DFT results

Compound; Space group; Case; Functional; Remark; Density of states within about 0.4 eV of the Fermi level [states/eV per atom]
HfNb3O8; R-3m, No. 166; (0001) in-plane biaxial strain of -1%; MS-B86bl; -; 0.873
LaScOTe2; P4/nmm; -; GAM; doubtful; 0.263